MnAg5Al (P4/mmm) | SevenNet-l3i5 (machine-learned potential) (remark: doubtful: it relaxed to a cell whose proportions differ from the given one's by over 8%) | Debye temperature (elastic): 215.6 K
Ca2BiI (R-3m) | r²SCAN | Debye temperature (elastic): 176.0 K
InSnGaF6 (P3) | rVV10 | Debye temperature (elastic): 198.9 K
Sr2Au2Bi (P4/mbm) | MACE-MPA-0 (machine-learned potential) | Debye temperature (elastic): 147.1 K
MgCd4Hg3S8 (P3m1) | GGA-PBEsol | Debye temperature (elastic): 198.8 K
TaPd3 (Pmmn) | r²SCAN | Debye temperature (elastic): 319.3 K
Ba2Mg2P2O (I4/mmm) | GAM | Debye temperature (elastic): 307.0 K
ScZrFeGe2 (C2/m) | GGA-PBEsol | Debye temperature (elastic): 442.2 K
Y2Nb2C3 (C2/m) | GGA-PBEsol | Debye temperature (elastic): 553.6 K
La2AuCu (P4/mmm) | GGA-PBEsol | Debye temperature (elastic): 169.0 K
CaNiN (P4/mmm) | GGA-PBEsol | Debye temperature (elastic): 505.5 K
Ba2Zn2O2SeTe (P3m1) | GGA-PBEsol | Debye temperature (elastic): 238.4 K
Ag3PSe4 (Pmn2_1) | GGA-PBEsol | Debye temperature (elastic): 169.0 K
TaRh2Ru (P4/mmm) | GGA-PBEsol | Debye temperature (elastic): 464.8 K
VMnIn (I4mm) | GGA-PBEsol | Debye temperature (elastic): 416.9 K
MgCd3Zn2S6 (P3m1) | GGA-PBEsol | Debye temperature (elastic): 260.1 K